kieserite (MgH2SO5) by DFT (PBEsol) => unit cell volume (Z = 4) 357.6 Å³
strontium manganese titanium oxide (Sr2MnTiO6) (P4/mmm) by r2SCAN+U => volume of the conventional unit cell (10 atoms) 114.7 Å³
strontium scandium zirconium oxide (SrSc2ZrO6) (P4/mmm) by SevenNet-0+D3(BJ) (machine-learned potential) => volume of the unit cell (Z = 1) 126.9 Å³
Pt2AgZn intermetallic (Pmmm) by PET-OMAD-S (machine-learned potential) => cell volume 59.52 Å³, number of atoms in the cell 4
titanium vanadium rhenium sulfide (Ti2VReS8) (Imm2) by HSE06+D3(BJ) => conventional cell volume 406.3 Å³, number of atoms in the cell 24
C15 HfV2 by DFT (PBEsol) => cell volume (24 atoms) 376.1 Å³
Co2O2(TeO3) (C2/c) by r2SCAN+rVV10 => conventional cell volume 718.1 Å³, number of atoms in the cell 64, volume per atom 11.22 Å³
strontium tin lead silicide (Sr2SnPbSi) (Pm) by HSE06 hybrid DFT => unit cell volume (5 atoms) 157.7 Å³
Ca2CrSbO5 (Ima2) by PBE+U => volume of the conventional unit cell (Z = 4) 495.4 Å³, volume per atom 13.76 Å³
Ta3Mo3Pt2 intermetallic (R32) by PET-MAD-S 1.6 (machine-learned potential) => unit-cell volume (hexagonal axes, Z = 3) 390.5 Å³, volume per atom 16.27 Å³
niobium vanadium nitride (NbVN) (P4/nmm) by HSE06 hybrid DFT => unit cell volume (6 atoms) 68.46 Å³
cadmium sulfide (CdS) (P63mc) by Stillinger-Weber (force field) => unit-cell volume (16 atoms) 397.3 Å³
La6OsCd2 intermetallic (Immm) by r2SCAN meta-GGA => volume of the unit cell (Z = 4) 1153 Å³
cubic Dy2O3 by rVV10 => cell volume V 1232 Å³, number of atoms in the cell 80
CdHgSTe (R3m) by DFT (PBE) => volume of the conventional unit cell (hexagonal axes) 376.9 Å³, number of formula units Z 3
magnesium lanthanum iridium germanide (MgLaIrGe2) (I-4m2) by HSE06 hybrid DFT => unit cell volume (Z = 2) 195.2 Å³
CrB-type YGe by PET-OMat-S (machine-learned potential) => unit cell volume 183.7 Å³, number of formula units Z 4
Zn5O4S (Pnma) by r2SCAN meta-GGA => volume of the unit cell 454.8 Å³, number of atoms in the cell 40, volume per atom 11.37 Å³
rubidium cobalt palladium sulfide (Rb2Co2PdS4) (C2/m) by r2SCAN meta-GGA => unit cell volume (18 atoms) 419.6 Å³, volume per atom 23.31 Å³
magnesium indium sulfide (MgInS2) (Fd-3m) by r2SCAN meta-GGA => unit-cell volume 1290 Å³, number of atoms in the cell 64
YPd5Al2 (I4/mmm) by r2SCAN meta-GGA => conventional cell volume 251.4 Å³, number of atoms in the cell 16
Ca3Cd4 intermetallic (Immm) by r2SCAN meta-GGA => unit cell volume (14 atoms) 392.7 Å³
hafnium platinum germanide (HfPt5Ge) (P4/mmm) by r2SCAN meta-GGA => unit cell volume (Z = 1) 113.9 Å³, volume per atom 16.27 Å³
sulvanite Cu3NbS4 by r2SCAN meta-GGA => cell volume 165.3 Å³, number of formula units Z 1
stannite-type Cu2ZnSiTe4 by r2SCAN meta-GGA => volume of the conventional unit cell (16 atoms) 425.3 Å³
GeSiP2 (P3m1) by r2SCAN+rVV10 => cell volume 85.36 Å³, number of formula units Z 1
ordered CsI0.5Br0.5 (P4/mmm) by r2SCAN+D4 => unit cell volume (4 atoms) 176.0 Å³
cadmium zinc tin selenide (CdZnSnSe4) (I-4) by r2SCAN meta-GGA => volume of the conventional unit cell 384.8 Å³, number of formula units Z 2
In4SiCS2 (I-42m) by r2SCAN meta-GGA => volume of the unit cell (16 atoms) 380.8 Å³
nickel iron hafnium oxide (NiFeHfO5) (Pca21) by r2SCAN+U+rVV10 => cell volume 693.8 Å³, number of atoms in the cell 64, volume per atom 10.84 Å³
rock salt PbSe (Fm-3m) by GFN1-xTB (tight binding) => conventional cell volume (Z = 4) 208.3 Å³, volume per atom 26.04 Å³
Tl4TiO3S (P21/m) by r2SCAN+rVV10 => conventional cell volume (Z = 2) 412.4 Å³